Simulation summary

## Ga2Al4P3As3 [Pm]
MACE-MPA-0+D3(BJ) (machine-learned potential) results
ΔHf: -0.45 eV/atom

## LiAc2IrO6 [R-3]
HSE06 results
calculated band gap: 1.27 eV

## NaInS2 [R-3m], electrons
HSE06+SOC results
largest ratio of power factor to scattering time at room temperature: 8.6 ×10¹⁰ W/(m K² s)
largest ratio of power factor to scattering time at 600 K: 25 ×10¹⁰ W/(m K² s)
largest ratio of power factor to scattering time at 900 K: 48 ×10¹⁰ W/(m K² s)

## K2GeAs2 [Ibam]
r2SCAN and r2SCAN+rVV10 results
high-frequency relative permittivity: 6.12
lattice contribution to the permittivity ε_latt: 4.29
index of refraction: 2.47
birefringence δ: 0.661
reflectivity below the band gap: 0.180
electronic polarizability volume: 22.7 Å³ per formula unit

## CeFeSi [P4/nmm]
r2SCAN results
magnetic moment: 0.00 μB per atom

## Ba3InB9O18 [P63/m]
r2SCAN results
electron effective mass for density of states calculations: 0.65 mₑ
Nc at room temperature: 1.3e+19 per cm³
CB1–CB2 separation: 0.34 eV
hole effective mass: 4.5 mₑ
mh* (DOS): 9.0 mₑ
effective density of states at the valence band edge at room temperature: 6.8e+20 per cm³

## quartz (SiO2) [P3221], lithium in an interstitial position neighboring carbon at the oxygen position (Li_{i}–C_{O})
HSE06 results
remark: C_O–Li_i(+1) is lower with its parts further apart
metastable (2+/+) level relative to the valence band maximum: 0.97 eV
metastable (2+/+) level's depth below the conduction band minimum: 6.81 eV

## ZnO, interstitial oxygen (O_{i})
HSE06 results
remark: further charges may be stable
(+/0) level relative to the valence band maximum: 0.60 eV
(+/0) level's depth below the conduction band minimum: 1.93 eV

## NiSi [Pmmn], shear strain of +4.5% between the [010] and [100] directions
AM05 results
DOS within ~0.2 eV of EF: 0.287 states/eV per atom
mean Fermi speed: 5.647 10⁵ m/s

## GaGeSb2 [R-3m]
PET-OMat-S (machine-learned potential) results
bulk modulus: 65 GPa

## La6Ge2AsSe3 [C2/m]
r2SCAN+rVV10 results
electric field gradient Vzz at Ge: 0.92 ×10²¹ V/m²
η of the EFG at Ge: 0.33
absolute value of the nuclear quadrupole coupling constant of germanium: 4.38 MHz
highest nuclear quadrupole resonance frequency of germanium: 0.724 MHz
electric field gradient Vzz at As: 1.65 ×10²¹ V/m²
η of the EFG at As: 0.58

## CsCaMnCl6 [C2]
HSE06 results
calculated smallest valence-to-conduction band separation at the same k-point: 2.00 eV

## Mg2TiIn4 [I4/mmm]
r2SCAN results
C_abs/V of a small sphere in water (400–700 nm): 10 μm²/μm³
C_abs/V of a small sphere in water (700–1350 nm): 3.6 μm²/μm³

## Sr6Ca3Ir [Cmcm]
r2SCAN results
mean Bader basin volume V_Bader of Sr: 36.5 Å³
mean Bader basin volume V_Bader of Ca: 62.4 Å³
mean Bader basin volume V_Bader of Ir: 60.7 Å³

## Sr7Zr(BO3)6 [R-3]
r2SCAN results
frequency of the strongest IR mode: 1150 cm^-1
intensity of the strongest IR band: 6712 km/mol
sum of IR intensities: 25392 km/mol
wavenumber of the highest-lying longitudinal polar phonon: 1393 cm^-1

## LiAgAlGaS4 [I-4]
PBEsol results
volume per atom: 20.2 Å³ per atom